Calculated properties

crystal & symmetry & case & functional & result \\
\hline
orthorhombic Cs$_2$RuBr$_2$F$_4$ & No. 69 & - & r²SCAN+rVV10 shifted to the HSE06 gap & n$_∞$ 1.81; clamped-ion dielectric permittivity ε(∞) 3.26; refractive index at a wavelength of 589 nm 1.86; birefringence Δn at long wavelengths 0.341; optical birefringence at 589 nm 0.424; direct absorption onset at α = 1 μm⁻¹ 3.34 eV \\
monoclinic Au$_2$AgZn & No. 6 & - & DFT-HSE06 & density of states within about 0.2 eV of the Fermi energy 0.240 states/eV per atom \\
tetragonal LaAu$_2$Ag$_2$ & No. 139 & (100) facet, d$_{slab}$ = 8.0 Å & DFT-HSE06 & E$_{vac}$ − E$_F$ 3.43 eV \\
Ni5Te4 & I4/m & - & DFT-r2SCAN & average atomic basin volume of nickel from Bader analysis 11.8 Å³; average atomic basin volume of tellurium from Bader analysis 26.2 Å³ \\
rhombohedral AsI$_3$ (arsenic(III) iodide) & No. 148 & - & r²SCAN+rVV10 & As-projected mean phonon frequency 131 cm-1; I-projected mean phonon frequency 75 cm-1 \\
cubic ordered Ba$_{0.125}$Ca$_{0.875}$F$_2$ & No. 225 & - & PBE0 & net spin moment 0.00 μ_B/atom \\
monoclinic Cu$_5$Mn$_2$O$_2$(PO$_4$)$_4$ & No. 5 & - & r²SCAN+U shifted to the HSE06 gap & n$_∞$ 1.93; clamped-ion dielectric permittivity ε(∞) 3.72; refractive index at a wavelength of 589 nm 2.04; birefringence Δn at long wavelengths 0.149; optical birefringence at 589 nm 0.197; direct absorption onset at α = 1 μm⁻¹ 2.48 eV \\
tetragonal Pd$_3$Au & No. 139 & biaxial ε$_∥$ = -0.75%, (100) plane & DFT-HSE06 & lowest zone-center optical phonon frequency (negative if imaginary) 116.6 cm-1 \\
tetragonal CoRh$_2$Zn & No. 123 & - & DFT-r2SCAN & 3d orbital population per Co atom (occupied states) 7.4; cobalt 3d band centre (filled states only, Fermi level at zero) -3.78 eV; 4d orbital population per Rh atom (occupied states) 8.5; rhodium 4d band centre (filled states only, Fermi level at zero) -2.74 eV; 3d orbital population per Zn atom (occupied states) 10; zinc 3d band centre (filled states only, Fermi level at zero) -7.18 eV \\
tetragonal KRbH$_2$F$_4$ & No. 97 & external pressure of 2 GPa & DFT-r2SCAN & lowest zone-center optical phonon frequency (negative if imaginary) 72.38 cm-1; one-third of the trace of the high-frequency dielectric tensor 1.944; long-wavelength index of refraction (isotropic average) 1.394; Δn (n$_e$ − n$_o$) -0.017 \\
Mn2Co4GaGe & R-3m & - & DFT-r2SCAN & largest atom-resolved magnetic moment 3.05 μ_B; saturation magnetisation μ_0M_s 1.18 T; absolute spin polarisation at the Fermi level 56 %; min(E$_{non}$-FM) − E$_{FM}$ 88 meV per magnetic atom \\
tetragonal InGa$_3$P$_2$As$_2$ & No. 115 & - & DFT-HSE06 & theoretical electronic band gap 1.52 eV \\